## Nb1 O7 Sc2 V1 (space group Cm)
HSE06 results
bulk modulus: 136 GPa

## Fe8Ni (space group I4/mmm)
r²SCAN results
bulk modulus: 185 GPa

## Ge1 Hf1 Pt1 (space group Pnma)
PET-MAD-S 1.6 (machine-learned potential) results
bulk modulus: 166 GPa

## N3 Ti4 (space group Cmmm)
PET-MAD-S 1.6 (machine-learned potential) results
bulk modulus: 213 GPa

## Ir3 Mg1 Nb2 Sb3 (space group Cc)
r²SCAN results
bulk modulus: 163 GPa

## C1 Ta1 V1 (space group P3m1)
r²SCAN results
bulk modulus: 250 GPa

## rocksalt CaO (space group Fm3̄m)
MS2 results
bulk modulus: 114 GPa
experiment: bulk modulus = 105.9 GPa (polycrystal, 298 K, adiabatic)

## Ba2 N8 Sr1 U3 (space group R3m)
r²SCAN results
bulk modulus: 82 GPa

## Ni6 Sb1 Sn1 (space group P6̄m2)
SevenNet-l3i5 (machine-learned potential) results
bulk modulus: 166 GPa

## Hf1 Nb1 O4 (space group P2₁/c)
r²SCAN results
bulk modulus: 235 GPa

## SrAl2TeSe3 (space group Aem2)
r²SCAN results
bulk modulus: 31 GPa

## K2Zr3OF12 (space group R-3m)
r²SCAN results
bulk modulus: 63 GPa